Simulation summary

| Compound | Space group | System | Theory | ZT_max (n-type, T = 900 K, κ_ph scaled from 300 K) |
|---|---|---|---|---|
| Sr2GeO4 | P2_1/c | - | derived from AMSET without the carriers' screening of phonons (r²SCAN's bands fitted to HSE06's, with spin-orbit coupling), and from the phonons' Boltzmann equation (r²SCAN) | 0.149 |
| Cu3AuO2 | R-3m | temperature: 300 | derived from AMSET without the carriers' screening of phonons (r²SCAN's bands fitted to HSE06's, with spin-orbit coupling), and from the phonons' Boltzmann equation (r²SCAN+U) | 0.94 |